Q: What does r²SCAN+rVV10 give for RaBi2Te4 in Pnma?
A: The cell volume (28 atoms) is 1054 Å³.

Task: estimate the MACE-MPA-0 (machine-learned potential) result for KMgYN₂ in P4̄m2, No. 115.
Answer: volume of the conventional unit cell 105.4 Å³ and number of formula units Z 1

Q: What does DFT (PBE) give for Rb₂AuP in Cmcm, No. 63?
A: The cell volume V is 523.2 Å³ and the number of formula units Z is 4.

Task: estimate the DFT (PBEsol) result for Na₃ReH₆ in Fm3̄m, No. 225.
Answer: unit cell volume (Z = 4) 462.6 Å³ and volume per atom 11.56 Å³

Task: estimate the r²SCAN+rVV10 result for LiTl₂Br₃ in Pnma, No. 62.
Answer: cell volume 732.0 Å³ and number of atoms in the cell 24

Q: What does r²SCAN+rVV10 give for Cs₅TaO₄F₂ in Amm2, No. 38?
A: The cell volume V is 615.6 Å³ and the number of atoms in the cell is 24.

Task: estimate the hybrid DFT (HSE06) result for CuH2OCl in Pmma (remark: doubtful: it relaxed to a cell whose proportions differ from the given one's by over 8%).
Answer: cell volume V 119.7 Å³, number of atoms in the cell 10 and volume per atom 11.97 Å³

Task: estimate the DFT (r2SCAN) result for Mn₂Co₃Si in Cmmm, No. 65.
Answer: cell volume V 267.6 Å³ and number of formula units Z 4

Task: estimate the PBE+U result for Gd₂Ni₃Ga₂ in Pmma, No. 51.
Answer: unit cell volume 253.1 Å³, number of formula units Z 2 and volume per atom 18.08 Å³

Task: estimate the DFT (PBEsol) result for Ca₃Lu₃As₂PS₃ in Cm, No. 8.
Answer: conventional cell volume 532.6 Å³ and number of formula units Z 2

Task: estimate the DFT (LDA) result for ordered Sn₀.₅Ge₀.₅S₂ in I4̄, No. 82 (remark: doubtful: it relaxed to a cell whose proportions differ from the given one's by over 8%).
Answer: volume of the conventional unit cell 282.9 Å³, number of atoms in the cell 12 and volume per atom 23.57 Å³

Q: What does AM05 give for LaB₆ in Pm3̄m, No. 221?
A: The unit cell volume is 70.35 Å³ and the number of atoms in the cell is 7.